We ran PBEsol+DMFT on MnHf$_4$ (space group Ibam) (-0.5% equibiaxial strain in (001)) and found that its electronic heat capacity coefficient γ is 19.180 mJ/(mol K²). When Sn$_2$FeCaO$_6$ (space group P4$_2$/nmc) is calculated with r²SCAN+U, the vibrational entropy (50 K) is 11 J/(mol K), the vibrational entropy (100 K) is 46 J/(mol K), the vibrational entropy (200 K) is 128 J/(mol K), the vibrational entropy (298 K) is 199 J/(mol K), the vibrational entropy (600 K) is 351 J/(mol K) and the vibrational entropy (1000 K) is 473 J/(mol K). When MnTiLaGe$_2$ (space group I$\bar{4}$m2) is calculated with r²SCAN, the energy above hull is 32 meV/atom, the cohesive energy is 4.63 eV/atom, the states at Fermi level is 0.35 per eV per atom, the unenhanced Sommerfeld coefficient is 4.10 mJ/(mol K²) and the density is 6.35 g/cm³. When PbSnSSe (space group Pmm2) is calculated with PET-OMAD-S (machine-learned potential), the lowest optical phonon at the zone centre (negative if imaginary) is 35.64 cm⁻¹, the mean linear thermal expansion coefficient at 300 K is 15.69 10⁻⁶/K, the mean Grüneisen parameter at 300 K is 1.280, the heat capacity at constant pressure at 300 K is 99.12 J/(mol K) and the entropy at 298.15 K is 186.96 J/(mol K). When ScY$_4$Te$_5$ (space group I4/m) is calculated with r²SCAN+rVV10, the energy above hull is 48 meV/atom, the cohesive energy is 4.90 eV/atom, the states at Fermi level is 0.61 per eV per atom, the unenhanced Sommerfeld coefficient is 14.3 mJ/(mol K²), the density is 6.12 g/cm³ and the formation energy with spin-orbit coupling is -1.478 eV/atom. We ran PBEsol+DMFT at 600 K with a fixed double counting on V3CrFe2 (space group P4/mmm) (double counting: fixed, bands: pbesol, kelvin: 600) and found that its magnetic ions' share of the states at the poorer edge of the gap by DMFT, taken as 0 if there is no gap or a wide band sets it is 0.00 % and its electronic heat capacity coefficient by DMFT is 34.2 mJ/(mol K²). When Sn$_3$PtPd$_4$Ba$_2$ (space group P$\bar{4}$m2) is calculated with r²SCAN, the energy above hull is 96 meV/atom, the cohesive energy is 4.25 eV/atom, the states at Fermi level is 0.61 per eV per atom, the unenhanced Sommerfeld coefficient is 14.3 mJ/(mol K²), the density is 8.81 g/cm³ and the formation energy with spin-orbit coupling is -0.647 eV/atom. When La$_2$CaN (space group P$\bar{3}$m1) is calculated with r²SCAN+rVV10, the energy above hull is 39 meV/atom, the cohesive energy is 4.64 eV/atom, the states at Fermi level is 0.42 per eV per atom, the unenhanced Sommerfeld coefficient is 3.92 mJ/(mol K²) and the density is 4.61 g/cm³. We ran r²SCAN on In$_3$RuY$_6$ (space group P2$_1$/m) and found that its energy above hull is 73 meV/atom, its cohesive energy is 4.28 eV/atom, its states at Fermi level is 0.52 per eV per atom, its unenhanced Sommerfeld coefficient is 12.2 mJ/(mol K²) and its density is 6.16 g/cm³. We ran PBEsol+DMFT on tetragonal AgCoZr4 (110) (space group P4/mmm, no. 123) (4.5 Å film) and found that its electronic heat capacity coefficient γ is 15.978 mJ/(mol K²). When Ni4Cu3 (space group I4/mmm) (+1.5% biaxial strain in the (001) plane, other dimensions held) is calculated with PBEsol+DMFT, the electronic heat capacity coefficient γ is 68.908 mJ/(mol K²). We ran r²SCAN+rVV10 on amorphous In64Ge30Sn6 oxide (remark: a learned potential made the glass) and found that its vibrational entropy at 300 K is 2.53 k_B per atom and its zero-point energy is 67.0 meV/atom. When Zn$_2$RhTi (space group P2$_1$/m) is calculated with r²SCAN, the energy above hull is 71 meV/atom, the cohesive energy is 3.74 eV/atom, the states at Fermi level is 0.54 per eV per atom, the unenhanced Sommerfeld coefficient is 5.04 mJ/(mol K²) and the density is 8.20 g/cm³. When trigonal BaSrAg2P2 (space group P-3m1, #164) is calculated with GGA-PBEsol, the entropy at 298.15 K is 232.56 J/(mol K). When Al$_2$Cu$_4$TiSc (space group I4$_1$/amd) is calculated with PBEsol+DMFT, the electronic heat capacity coefficient γ is 6.480 mJ/(mol K²). We ran r²SCAN on La5Y2In4 (space group P2/m) and found that its energy above hull is 94 meV/atom, its cohesive energy is 3.85 eV/atom, its states at Fermi level is 0.82 per eV per atom, its unenhanced Sommerfeld coefficient is 21.3 mJ/(mol K²) and its density is 6.52 g/cm³. We ran r²SCAN on AgNaF$_4$ (space group I4/mcm) and found that its isochoric heat capacity (50 K) is 30.6 J/(mol K), its isochoric heat capacity (100 K) is 71.4 J/(mol K), its isochoric heat capacity (200 K) is 111.6 J/(mol K), its isochoric heat capacity (298 K) is 128.4 J/(mol K), its isochoric heat capacity (600 K) is 143.4 J/(mol K) and its isochoric heat capacity (1000 K) is 147.0 J/(mol K). We ran PBEsol+DMFT on PtPd$_2$CoTe$_6$ (space group R$\bar{3}$) and found that its electronic heat capacity coefficient γ is 12.09 mJ/(mol K²). When ordered AlP$_{0.4}$As$_{0.6}$ (space group I$\bar{4}$m2) is calculated with PET-OMAD-S (machine-learned potential), the lowest optical phonon at the zone centre (negative if imaginary) is 72.15 cm⁻¹, the mean linear thermal expansion coefficient at 300 K is 2.643 10⁻⁶/K, the mean Grüneisen parameter at 300 K is 0.355, the heat capacity at constant pressure at 300 K is 43.22 J/(mol K) and the entropy at 298.15 K is 52.78 J/(mol K). We ran PBEsol+DMFT on Ga$_4$AgNi (space group P4/mmm) and found that its electronic heat capacity coefficient γ is 5.232 mJ/(mol K²). When GeTeSe (space group P2$_1$/m) is calculated with r²SCAN+rVV10, the isochoric heat capacity (50 K) is 34.8 J/(mol K), the isochoric heat capacity (100 K) is 57.9 J/(mol K), the isochoric heat capacity (200 K) is 69.6 J/(mol K), the isochoric heat capacity (298 K) is 72.3 J/(mol K), the isochoric heat capacity (600 K) is 74.1 J/(mol K) and the isochoric heat capacity (1000 K) is 74.7 J/(mol K). When VTaSr$_2$O$_6$ (space group I4/m) is calculated with r²SCAN+U, the vibrational entropy (50 K) is 15 J/(mol K), the vibrational entropy (100 K) is 58 J/(mol K), the vibrational entropy (200 K) is 146 J/(mol K), the vibrational entropy (298 K) is 219 J/(mol K), the vibrational entropy (600 K) is 371 J/(mol K) and the vibrational entropy (1000 K) is 493 J/(mol K). We ran r²SCAN on WTi$_3$B$_4$ (space group Pm) and found that its energy above hull is 0.0 meV/atom, its cohesive energy is 6.72 eV/atom, its states at Fermi level is 0.38 per eV per atom, its unenhanced Sommerfeld coefficient is 7.20 mJ/(mol K²), its density is 7.40 g/cm³ and its formation energy with spin-orbit coupling is -0.868 eV/atom. When Pd5Sn (space group Cmmm) is calculated with r²SCAN, the energy above hull is 6 meV/atom, the cohesive energy is 4.31 eV/atom, the states at Fermi level is 0.48 per eV per atom, the unenhanced Sommerfeld coefficient is 6.72 mJ/(mol K²), the density is 11.53 g/cm³ and the formation energy with spin-orbit coupling is -0.344 eV/atom. When HfSrP$_2$ (space group R3m) is calculated with r²SCAN, the energy above hull is 79 meV/atom, the cohesive energy is 5.05 eV/atom, the states at Fermi level is 0.11 per eV per atom, the unenhanced Sommerfeld coefficient is 1.00 mJ/(mol K²), the density is 5.92 g/cm³ and the formation energy with spin-orbit coupling is -1.321 eV/atom. We ran r²SCAN on CuV$_9$ (space group Cmmm) and found that its energy above hull is 8 meV/atom, its cohesive energy is 4.59 eV/atom, its states at Fermi level is 1.29 per eV per atom, its unenhanced Sommerfeld coefficient is 30.5 mJ/(mol K²) and its density is 6.63 g/cm³. We ran r²SCAN on Ba3Zn2In2Sn4 (space group P-3m1) and found that its energy above hull is 53 meV/atom, its cohesive energy is 2.99 eV/atom, its states at Fermi level is 0.10 per eV per atom, its unenhanced Sommerfeld coefficient is 2.5 mJ/(mol K²), its density is 5.79 g/cm³ and its formation energy with spin-orbit coupling is -0.545 eV/atom. When Ni$_{12}$FeGe$_3$ (space group P4/mmm) is calculated with r²SCAN, the energy above hull is 9 meV/atom, the cohesive energy is 4.72 eV/atom, the states at Fermi level is 0.50 per eV per atom, the unenhanced Sommerfeld coefficient is 19.0 mJ/(mol K²) and the density is 9.23 g/cm³. We ran r²SCAN+rVV10 on VCs$_6$P$_4$ (space group P6$_3$mc) and found that its energy above hull is 15 meV/atom, its cohesive energy is 2.70 eV/atom, its states at Fermi level is 0.58 per eV per atom, its unenhanced Sommerfeld coefficient is 15.0 mJ/(mol K²) and its density is 3.83 g/cm³. When Ir4Pt2Al3Co3 (space group I4/mmm) is calculated with PBEsol+DMFT, the electronic heat capacity coefficient γ is 56.38 mJ/(mol K²). We ran r²SCAN on W3NiRh4 (space group I4/mmm) and found that its energy above hull is 63 meV/atom, its cohesive energy is 6.44 eV/atom, its states at Fermi level is 0.65 per eV per atom, its unenhanced Sommerfeld coefficient is 12.16 mJ/(mol K²), its density is 15.14 g/cm³ and its formation energy with spin-orbit coupling is -0.142 eV/atom. When BaRhIrSn2 (space group I-4m2) is calculated with PBEsol+DMFT, the electronic heat capacity coefficient γ is 4.950 mJ/(mol K²).